First-principles data

Q: What does DFT (r2SCAN) give for Ta3VO8 (space group Cm, #8)?
A: The magnetic moment per formula unit is 0.00 μB.

Task: estimate the DFT-PBEsol result for Li2CuSb (space group F-43m, #216).
Answer: magnetic moment per formula unit 0.00 μB

Task: estimate the r²SCAN+rVV10 result for Bi3Mg6InAl2Te6 (space group P31m, #157).
Answer: magnetic moment per formula unit 0.00 μB

Q: What does vdW-DF3-opt2 give for HoPd4Au2Pb (space group I4/mmm) (remark: 4f moments left out)?
A: The magnetic moment per formula unit is 0.00 μB.

Task: estimate the r²SCAN+rVV10 result for CsLiMnSe2 (space group I-4m2, #119).
Answer: magnetic moment per formula unit 0.00 μB

Task: estimate the hybrid DFT (HSE06) result for MoFe2InN (space group P4/mmm, #123) (remark: doubtful; another spin order may be lower).
Answer: magnetic moment per formula unit 4.38 μB

Task: estimate the vdW-DF-cx result for 1T-MnTe2.
Answer: magnetic moment per formula unit 3.09 μB

Q: What does r²SCAN+U give for Ba3NiRuSbO9 (space group P-3m1, #164)?
A: The magnetic moment per formula unit is 0.00 μB.